Calculated properties

| compound | method | remark | p-type SBH [eV] |
|---|---|---|---|
| Hf3Ca on amorphous Al2O3 | r2SCAN with HSE06 band edges | a learned potential made the glass; doubtful | 5.062 |
| Cu₃Mo/a-ZrO₂ | r2SCAN with HSE06 band edges | a learned potential made the glass; doubtful | 3.898 |
| crystalline WAlC₂/a-HfO₂, with 2 O/nm² at the interface | r2SCAN with HSE06 band edges | a learned potential made the glass; doubtful | 4.191 |
| Pnma PdSi(101) on Fm-3m PbTe(100) | r2SCAN+rVV10 with HSE06 band edges | this method failed a lab check: a barrier's change between two metals on one substrate | 0.561 |